## Ca3Si2O6(OH)2·2H2O [Cc]
DFT (r2SCAN) results
maximum e$_{33}$ over all directions: 0.84 C m⁻²
largest longitudinal piezoelectric charge coefficient: 8.5 pC/N
magnitude of the hydrostatic piezoelectric strain constant: 5.7 pC/N
piezoelectric voltage constant g$_{33}$ maximized over crystal orientation: 105 mV m/N
maximum thickness-mode electromechanical coupling coefficient k_t²: 6.4 %

## 3R β-CuSCN [R3m], As on S's site
r²SCAN with HSE06 band edges results
zero-phonon energy for electron capture at a centre of charge 0: 2.18 eV
relaxation energy for electron capture in charge state 0: 0.12 eV
luminescence band maximum for radiative capture of an electron by the defect with charge 0: 2.06 eV
full width at half maximum of the emission band at 300 K for electron capture at charge 0: 0.19 eV

## Ca2MnRh2 [Immm]
r²SCAN+SOC results
magnetocrystalline anisotropy energy per unit volume: 1.11 MJ/m³
MCA energy: 0.71 meV per magnetic atom

## Ga$_{2}$Ba$_{4}$Te$_{2}$S$_{5}$ [#127]
r²SCAN+rVV10 results
averaged Ba self-IFC: 69 N/m
averaged Ga self-IFC: 157 N/m
averaged Te self-IFC: 96 N/m
averaged S self-IFC: 96 N/m

## Na3Ce2NpN6 [C2/m]
r²SCAN shifted to the HSE06 gap results
long-wavelength limit of the optical refractive index n$_{∞}$: 2.60
ion-clamped dielectric constant: 6.78
refractive index at 589 nm: 2.84
Δn (long-wavelength limit): 0.550
birefringence at 589 nm: 0.680
direct absorption onset at α = 1 μm⁻¹: 2.75 eV

## Ag$_{5}$Y$_{2}$F$_{12}$ [#12]
DFT (r2SCAN) results
first-neighbor distance r(Ag–F): 2.13 Å
first-neighbor distance r(Y–F): 2.14 Å

## GaZn$_{2}$Sc$_{3}$ [#123]
DFT (r2SCAN) results
heat of formation: -0.50 eV per atom

## Ba2RuH6 [Fm-3m]
hybrid DFT (HSE06) results
calculated lowest direct bandgap: 3.43 eV
calculated band gap including spin-orbit coupling: 3.15 eV